Calculated properties

* Y2Ir2Sn (C2/c): r2SCAN+rVV10, harmonic softest cell-doubling zone-boundary phonon in r2SCAN (imaginary frequencies given as negative) 35 cm^-1, highest optical phonon frequency at the Gamma point calculated with r2SCAN without LO/TO splitting 198 cm^-1, r2SCAN-calculated lowest optical vibrational frequency at Γ (minus sign for imaginary modes) 67 cm^-1, first moment of the normalized r2SCAN phonon density of states 121 cm^-1, r2SCAN-calculated energy of zero-point motion 22.5 meV atom⁻¹, upper-to-lower edge frequency ratio of the lowest phonon band gap (r2SCAN, 1 if no gap) 1.04
* Ag2CdSiSe4 (I-42m): r2SCAN+rVV10, harmonic softest cell-doubling zone-boundary phonon in r2SCAN (imaginary frequencies given as negative) 1 cm^-1, highest optical phonon frequency at the Gamma point calculated with r2SCAN without LO/TO splitting 412 cm^-1, r2SCAN-calculated lowest optical vibrational frequency at Γ (minus sign for imaginary modes) 22 cm^-1, first moment of the normalized r2SCAN phonon density of states 150 cm^-1, r2SCAN-calculated energy of zero-point motion 27.8 meV atom⁻¹, upper-to-lower edge frequency ratio of the lowest phonon band gap (r2SCAN, 1 if no gap) 1.13